tetragonal ScPd2Si2 in I4/mmm was studied in DFT-r2SCAN, where its unit cell volume (Z = 2) equals 160.0 Å³.
Within r²SCAN+rVV10, rhombohedral Na3Ag5Br8 in R-3m is found to have a unit cell volume (hexagonal axes, Z = 3) of 1166 Å³.
Within r²SCAN+D3(BJ), W2MoReS8 in P-6m2 is found to have a unit cell volume of 214.9 Å³, a number of formula units Z of 1 and a volume per atom of 17.91 Å³.
tetragonal InGa2N3 in I-4m2 was studied in DFT-PBEsol, where its unit cell volume equals 151.7 Å³, its number of formula units Z equals 2 and its volume per atom equals 12.64 Å³.
orthorhombic NaIn(TeO3)2 in Pbca was studied in DFT-r2SCAN, where its unit cell volume (80 atoms) equals 1210 Å³ and its volume per atom equals 15.12 Å³.
Within vdW-DF3-opt2, monoclinic AlAsO4 in P2/c is found to have a unit cell volume (12 atoms) of 109.6 Å³.
Within DFT-PBEsol, rhombohedral Na2ScInBr6 in R3 is found to have a unit cell volume (hexagonal axes, Z = 3) of 928.3 Å³.
Within DFT-HSE06, hexagonal SrPtCu4 in P-6m2 is found to have a unit cell volume (6 atoms) of 100.7 Å³ and a volume per atom of 16.79 Å³.
Within DFT-r2SCAN, MgPd4Au4 in I4/mmm is found to have a unit cell volume of 290.3 Å³ and a number of formula units Z of 2.
Within DFT-r2SCAN, rhombohedral Hf2Al2NbN5 in R-3m is found to have a unit cell volume (hexagonal axes) of 306.5 Å³ and a number of formula units Z of 3.
rhombohedral TiTa2CrN4 in R3m was studied in PET-OMat-S (machine-learned potential), where its unit cell volume (hexagonal axes, Z = 3) equals 239.9 Å³ and its volume per atom equals 9.996 Å³.
Within DFT-PBEsol, orthorhombic Zr3Ti2Si3 in Cmcm is found to have a unit cell volume of 559.3 Å³ and a number of formula units Z of 4.